r2SCAN meta-GGA predicts that a (010)-oriented triclinic La₂CP surface [P1] (P-terminated, with 2 La and CP beneath and, on the other side, terminated by 2 La, with CP beneath) has a mean surface energy γ of 0.90 J/m2 and a half the trace of the mean surface stress tensor (tensile positive) of 0.7 N/m.
r2SCAN meta-GGA gives the (10-10) surface of YRu3Si2 [P6/mmm] (ending in Si over 2 Ru and, on the other side, ending in YRu over Si) a mean surface energy γ of 2.14 J/m2 and a half the trace of the mean surface stress tensor (tensile positive) of 1.4 N/m.
r2SCAN+rVV10 predicts that a (201̄)-oriented monoclinic CdCu₂GeTeSe₃ surface [Cm] (Se-terminated, with 2 Cu beneath and, on the other side, Ge-terminated, with CdSe₂ beneath) has a mean surface energy γ of 0.58 J/m2 and a half the trace of the mean surface stress tensor (tensile positive) of 1.0 N/m.
r2SCAN meta-GGA predicts that a (100)-oriented cubic SnNi₂Mg surface [Fm3̄m] (terminated by 2 Ni, with MgSn beneath and, on the other side, MgSn-terminated, with 2 Ni beneath) has a mean surface energy γ of 1.69 J/m2 and a half the trace of the mean surface stress tensor (tensile positive) of 1.4 N/m.
r2SCAN meta-GGA gives a (001)-oriented tetragonal SnRh₂LaGe surface [P4/nmm] (La-terminated, with Ge beneath and, on the other side, Rh-terminated, with 2 Sn beneath) a mean surface energy γ of 1.57 J/m2 and a half the trace of the mean surface stress tensor (tensile positive) of 0.8 N/m.
r2SCAN meta-GGA gives a (100)-oriented cubic Ni₄N surface (Ni₂N-terminated, with 2 Ni beneath and, on the other side, terminated by 2 Ni, with Ni₂N beneath) a mean surface energy γ of 1.71 J/m2 and a half the trace of the mean surface stress tensor (tensile positive) of 3.1 N/m.
r2SCAN meta-GGA predicts that the (100) surface of NiSi3P3 [P21] (ending in SiP over Si and, on the other side, ending in Si over 2 P) has a mean surface energy γ of 0.82 J/m2 and a half the trace of the mean surface stress tensor (tensile positive) of 3.0 N/m.
r2SCAN+rVV10 predicts that a (100)-oriented cubic ZrBa₆S₈ surface [Fm3̄m] (Ba₂ZrS₄-terminated, with S beneath and, on the other side, S-terminated, with Ba₄S₂ beneath) has a mean surface energy γ of 0.42 J/m2, an energy of occupied surface states above the valence band maximum of 0.44 eV and a half the trace of the mean surface stress tensor (tensile positive) of 0.4 N/m.
r2SCAN meta-GGA predicts that a (010)-oriented orthorhombic Al₆Sr₂O₁₁ surface [Pnnm] (terminated by 2 Al, with O beneath and, on the other side, Sr-terminated, with SrO₂ beneath) has a mean surface energy γ of 1.62 J/m2, an energy of occupied surface states above the valence band maximum of 0.63 eV, an unoccupied surface-state position below the conduction band edge of 1.36 eV and a half the trace of the mean surface stress tensor (tensile positive) of -0.1 N/m.
r2SCAN meta-GGA predicts that a (0001)-oriented hexagonal SnCuSm surface [P6₃mc] (Cu-terminated, with Sn beneath and, on the other side, Sm-terminated, with Sn beneath) has a mean surface energy γ of 1.49 J/m2 and a half the trace of the mean surface stress tensor (tensile positive) of 0.9 N/m.
r2SCAN meta-GGA gives a (110)-oriented cubic Ta₄Sr₃O₁₂ surface [Im3̄] (terminated by a half layer of O, with Sr₂Ta₂O₂, 4 O and SrTa₂O₂ beneath and, on the other side, terminated by a half layer of O, with SrTa₂O₂, 4 O and Sr₂Ta₂O₂ beneath) a mean surface energy γ of 1.60 J/m2 and a half the trace of the mean surface stress tensor (tensile positive) of 1.1 N/m.
r2SCAN meta-GGA predicts that the (111) surface of GdMg2 [Fd-3m] (ending in Gd over Mg and, on the other side, ending in 3 Mg over Gd) has a mean surface energy γ of 0.92 J/m2 and a half the trace of the mean surface stress tensor (tensile positive) of 0.3 N/m.
r2SCAN meta-GGA predicts that a (0001)-oriented hexagonal NiDyP surface [P6₃/mmc] (Dy-terminated, with Ni beneath and, on the other side, Ni-terminated, with P beneath) has a mean surface energy γ of 1.91 J/m2 and a half the trace of the mean surface stress tensor (tensile positive) of 1.8 N/m.
r2SCAN meta-GGA gives a (001)-oriented triclinic B₄C surface [P1] (B₃C-terminated, with 2 B, 2 B, C, C and 2 B beneath and, on the other side, terminated by 2 B, with 2 B, C, C, 2 B, 2 B, B₃C, 2 B, 2 B, C, C and B beneath) a mean surface energy γ of 3.13 J/m2 and a half the trace of the mean surface stress tensor (tensile positive) of -0.1 N/m.
r2SCAN meta-GGA predicts that the (110) surface of NpAl2 [Fd-3m] (ending in NpAl over Al and, on the other side, ending in Al over NpAl) has a mean surface energy γ of 1.49 J/m2 and a half the trace of the mean surface stress tensor (tensile positive) of 0.9 N/m.
r2SCAN meta-GGA predicts that a (0001)-oriented hexagonal InMgHo surface [P6̄2m] (Mg₃In₂-terminated, with Ho₃In beneath and, on the other side, Ho₃In-terminated, with Mg₃In₂ beneath) has a mean surface energy γ of 1.32 J/m2 and a half the trace of the mean surface stress tensor (tensile positive) of 0.5 N/m.
r2SCAN meta-GGA gives a (001)-oriented tetragonal Ga₃ZnRh₄Ca₂ surface [P4̄m2] (terminated by a half layer of Ca, with Ga beneath and, on the other side, terminated by a half layer of Ca, with Rh beneath) a mean surface energy γ of 1.41 J/m2 and a half the trace of the mean surface stress tensor (tensile positive) of 0.2 N/m.
r2SCAN meta-GGA predicts that a (101̄1)-oriented hexagonal Laves phase Al₂Zr surface (terminated by a half layer of Zr, with 2 Al beneath and, on the other side, terminated by a half layer of Zr, with ZrAl beneath) has a mean surface energy γ of 1.82 J/m2 and a half the trace of the mean surface stress tensor (tensile positive) of 2.1 N/m.
r2SCAN meta-GGA predicts that a (101̄1)-oriented rhombohedral SnLa₃O₆ surface [R3̄] (O-terminated, with La beneath) has a mean surface energy γ of 0.87 J/m2, an unoccupied surface-state position below the conduction band edge of 0.36 eV and a half the trace of the mean surface stress tensor (tensile positive) of 0.6 N/m.
r2SCAN meta-GGA predicts that the (10-11) surface of hexagonal-diamond Ge [P63/mmc] (ending in half a plane of Ge over Ge and Ge and, on the other side, ending in half a plane of Ge over Ge) has a mean surface energy γ of 1.25 J/m2 and a half the trace of the mean surface stress tensor (tensile positive) of 0.6 N/m. When Ge (Fd-3m) is measured, the surface energy is 1.06 J/m² ({111} implied).
r2SCAN meta-GGA predicts that a (001)-oriented orthorhombic Pt₂ScSi surface [Cmcm] (Pt-terminated, with Pt beneath and, on the other side, ScSi-terminated, with Pt beneath) has a mean surface energy γ of 2.17 J/m2 and a half the trace of the mean surface stress tensor (tensile positive) of 0.5 N/m.
r2SCAN meta-GGA predicts that a (100)-oriented tetragonal ZnPd₃Sc₄ surface [P4/mmm] (terminated by 4 Sc, with Pd₃Zn beneath and, on the other side, Pd₃Zn-terminated, with 4 Sc beneath) has a mean surface energy γ of 1.68 J/m2 and a half the trace of the mean surface stress tensor (tensile positive) of 1.0 N/m.
r2SCAN+U gives a (112̄0)-oriented rhombohedral Ga₂MnMgO₆ surface [R3] (O-terminated, with O and O beneath and, on the other side, O-terminated, with O, O and MgMnGa₂ beneath) a mean surface energy γ of 1.75 J/m2, an energy of occupied surface states above the valence band maximum of 1.04 eV, an unoccupied surface-state position below the conduction band edge of 0.99 eV and a half the trace of the mean surface stress tensor (tensile positive) of 1.2 N/m.
r2SCAN meta-GGA predicts that a (110)-oriented orthorhombic Sn₂Li₇ surface [Cmmm] (Li-terminated, with Li and Sn beneath and, on the other side, Li-terminated, with Sn beneath) has a mean surface energy γ of 0.54 J/m2 and a half the trace of the mean surface stress tensor (tensile positive) of 0.7 N/m.